DFT results

[r2SCAN+rVV10] PbCdSe2 (P3m1): volume of the conventional unit cell = 117.4 Å³, number of formula units Z = 1